Computed values

| formula | space group | functional | remark | result |
|---|---|---|---|---|
| ScTc3C | Pm-3m | r2SCAN meta-GGA | - | volume of the unit cell 70.15 Å³; number of atoms in the cell 5; volume per atom 14.03 Å³ |
| zincblende AlAs | #216 | optB86b-vdW | - | cell volume V (Z = 4) 186.1 Å³; volume per atom 23.26 Å³ |
| ZrTaNb2N4 | P3m1 | PET-MAD-S 1.6 (machine-learned potential) | - | cell volume V (Z = 1) 89.89 Å³; volume per atom 11.24 Å³ |
| AgPS | #62 | r2SCAN meta-GGA | - | unit-cell volume 249.6 Å³; number of atoms in the cell 12 |
| TlBa2SbO6 | #87 | r2SCAN0+SOC | - | unit cell volume 290.3 Å³; number of formula units Z 2 |
| Al2NaLiSe4 | #25 | HSE06 hybrid DFT | - | cell volume 198.2 Å³; number of atoms in the cell 8; volume per atom 24.78 Å³ |
| IrS2 | #166 | r2SCAN+D3(BJ) | - | volume of the conventional unit cell (hexagonal axes, Z = 3) 167.4 Å³ |
| anhydrite (CaSO4) | Cmcm | r2SCAN+rVV10 | - | volume of the unit cell (24 atoms) 299.8 Å³; volume per atom 12.49 Å³ |
| NiMnSc2O6 | R3 | r2SCAN+U | - | cell volume V (hexagonal axes, 30 atoms) 314.7 Å³ |
| YInAlN3 | C2/m | DFT (PBEsol) | - | cell volume V 288.1 Å³; number of atoms in the cell 24 |
| K3OsNb2O9 | P4/mmm | r2SCAN meta-GGA | - | cell volume (Z = 1) 186.4 Å³ |
| orthorhombic SnCaO3 | - | DFT (PBEsol) | - | unit cell volume (Z = 4) 247.0 Å³ |
| WAu2S4 | #111 | PBE+D3(BJ) | - | unit-cell volume (7 atoms) 168.1 Å³ |
| Ni10CoMn | #12 | PET-OMat-S (machine-learned potential) | - | cell volume V (Z = 2) 262.7 Å³ |
| Sc2Si3 | #44 | DFT-LDA | - | unit-cell volume (10 atoms) 171.1 Å³ |
| FeMnPt3Ni4 | Imm2 | HSE06 hybrid DFT | doubtful | cell volume V (Z = 2) 241.2 Å³ |
| tetragonal KSbF6 | #132 | DFT (PBEsol) | - | cell volume (16 atoms) 269.1 Å³; volume per atom 16.82 Å³ |
| Sn2CdRb2S4 | #45 | r2SCAN meta-GGA | - | unit cell volume (36 atoms) 1133 Å³ |
| Ga6Mn | #11 | r2SCAN meta-GGA | - | cell volume V (14 atoms) 245.3 Å³ |
| LiVO8I2 | #14 | r2SCAN meta-GGA | - | conventional cell volume 625.9 Å³; number of formula units Z 4 |
| MoWS2Te2 | #156 | optB88-vdW | - | conventional cell volume 270.2 Å³; number of atoms in the cell 12; volume per atom 22.52 Å³ |
| RuLa2CaO6 | #14 | r2SCAN meta-GGA | - | conventional cell volume 273.6 Å³; number of formula units Z 2 |
| SnIn | #194 | DFT (PBE) | - | conventional cell volume (4 atoms) 120.8 Å³ |
| Sn4HfSe10 | #164 | r2SCAN+rVV10 | - | volume of the conventional unit cell (15 atoms) 392.9 Å³; volume per atom 26.19 Å³ |